formula & space group & case & theory & result \\
\hline
CuSeO$_4$ & P-1 & at T = 300 K & DFT-r2SCAN & cubic forces at classical thermal displacements percent of harmonic 17 \\
CaO & P6$_3$/mmc & at T = 300 K & DFT-r2SCAN & cubic forces at classical thermal displacements percent of harmonic 14; four phonon percent of heat carrying phonons scattering 9; tunnelling percent of conductivity 6 \\
CuTiF$_6$ & P-1 & at T = 300 K & DFT-r2SCAN & cubic forces at classical thermal displacements percent of harmonic 20; four phonon percent of heat carrying phonons scattering 14; tunnelling percent of conductivity 17 \\
Mg6ZrO8 & Fm-3m & at 300 K & DFT-r2SCAN & cubic forces at classical thermal displacements percent of harmonic 14; four phonon percent of heat carrying phonons scattering 6; tunnelling percent of conductivity 8 \\
LaMnOSe2 & C2/m & at 600 K & DFT-r2SCAN & cubic forces at classical thermal displacements percent of harmonic 26; four phonon percent of heat carrying phonons scattering 12; tunnelling percent of conductivity 15 \\
Sr$_2$InGaS$_5$ & Cmc2$_1$ & at T = 300 K & DFT-r2SCAN & cubic forces at classical thermal displacements percent of harmonic 19; four phonon percent of heat carrying phonons scattering 20; tunnelling percent of conductivity 17 \\
BaMn(PO$_4$)$_2$ & C2/m & at T = 600 K & r2SCAN+U & cubic forces at classical thermal displacements percent of harmonic 19; four phonon percent of heat carrying phonons scattering 25; tunnelling percent of conductivity 26 \\
SrPdTeO6 & P312 & at 300 K & DFT-r2SCAN & cubic forces at classical thermal displacements percent of harmonic 14; four phonon percent of heat carrying phonons scattering 5; tunnelling percent of conductivity 1 \\
NdOF & Pnma & at T = 300 K & DFT-r2SCAN & cubic forces at classical thermal displacements percent of harmonic 14; four phonon percent of heat carrying phonons scattering 21; tunnelling percent of conductivity 16 \\
Rb2Ba3Cu2Sb2S10 & C2/m & at 300 K & r2SCAN+rVV10 & cubic forces at classical thermal displacements percent of harmonic 23; four phonon percent of heat carrying phonons scattering 21; tunnelling percent of conductivity 31 \\
Pr$_2$O$_2$Se & P-3m1 & at T = 300 K & DFT-r2SCAN & cubic forces at classical thermal displacements percent of harmonic 15; four phonon percent of heat carrying phonons scattering 6; tunnelling percent of conductivity 1 \\
Mn(CO$_3$)$_2$ & P2$_1$/c & at T = 600 K & r2SCAN+U & cubic forces at classical thermal displacements percent of harmonic 18; four phonon percent of heat carrying phonons scattering 35; tunnelling percent of conductivity 14 \\